DFT results

Compound, Space group, Case, Theory, Remark, Result
Al3 Co2 Ni3, P4/mmm, -, DFT (PBEsol), -, lowest ω_opt(Γ) (< 0 if imaginary) 118.1 cm⁻¹
PbUO4, Pbcm, at 300 K, DFT (r2SCAN), -, "κL,a 0.93 W/(m K); κL,b 1.9 W/(m K); phonon thermal conductivity parallel to c 1.9 W/(m K)"
Zr2GeO6, C2/c, -, hybrid DFT (HSE06), -, calculated smallest valence-to-conduction band separation at the same k-point 5.75 eV
As1 Sc4 Se4, I4/m, "(110) slab, 12.0-Å-thick slab", hybrid DFT (HSE06), -, calculated E_gap 0.00 eV
Ac1 O8 Se2 Tl1, C2/m, -, DFT (r2SCAN), -, actinium 5f occupation number per atom 0.4; mean energy of the filled actinium 5f states measured from the valence band edge -2.49 eV; selenium 4p occupation number per atom 1.4; mean energy of the filled selenium 4p states measured from the valence band edge -5.23 eV; oxygen 2p occupation number per atom 4.8; mean energy of the filled oxygen 2p states measured from the valence band edge -2.12 eV
Ge1 O1 Rb2 Se2, C2/m, -, r2SCAN+rVV10, -, minimum Ge–O interatomic distance 1.85 Å; minimum Ge–Se interatomic distance 2.28 Å; minimum Rb–O interatomic distance 3.29 Å; minimum Rb–Se interatomic distance 3.35 Å
Cl6 Cr1 Li1 Pb1, P-31c, -, r2SCAN+U shifted to the HSE06 gap, -, n(0) 1.98; ε_inf 3.92; refractive index at 589 nm 2.06; static electronic birefringence 0.020; Δn at 589 nm 0.027; Abbe coefficient 16
Al1 Ti2 V1, Cmcm, -, DFT (r2SCAN), -, Vzz at the Ti nucleus -1.58 ×10²¹ V/m²; EFG asymmetry (Ti) 0.32; Ti NQCC (absolute value) 9.42 MHz; highest ν_NQR(Ti) 2.00 MHz; Vzz at the V nucleus -0.21 ×10²¹ V/m²; EFG asymmetry (V) 0.44
C4H10N4O2, P2_1/c, under +1.8% shear between [010] and [001], rVV10, -, total energy per atom referenced to zero strain 0.075 meV/atom; shearing stress 0.158 GPa
Cl5 Mg1 Na1 Rb2, Cmc2_1, -, r2SCAN+rVV10, -, electron effective mass along a 0.40 m_0; electron effective mass me* along the b direction 0.45 m_0; electron effective mass along c 0.47 m_0
C15H9NO2, P-1, -, r2SCAN+rVV10, -, minimum C–H interatomic distance 1.08 Å; minimum C–O interatomic distance 1.22 Å; minimum C–N interatomic distance 1.30 Å; nearest-neighbour spacing d(C–C) 1.38 Å
Ag1 Bi1 Ca1 Sr1, F-43m, with the lattice vectors of SrCaAgSb, DFT (PBEsol), -, calculated E_gap 0.00 eV
AlPS4 (aluminum thiophosphate), P-42c, F replacing S, r2SCAN+rVV10 with HSE06 band edges, -, "spectral width of the emission at T = 300 K (h⁺ capture, initial q = -1) 0.54 eV"
YSF (yttrium fluorosulfide), C2/m, -, r2SCAN shifted to the HSE06 gap, -, n(0) 2.07; ε_inf 4.29; refractive index at 589 nm 2.14; static electronic birefringence 0.156; Δn at 589 nm 0.178; Abbe coefficient 22
Co-Cl boracite (Co3B7O13Cl), R3c, -, r2SCAN+U, -, chlorine 3p occupation number per atom 5.6; mean energy of the filled chlorine 3p states measured from the valence band edge -2.46 eV
Al1 Ni7, I4/mmm, -, DFT (LDA), doubtful: it includes the strain energy of another functional's geometry, enthalpy of formation -0.23 eV atom⁻¹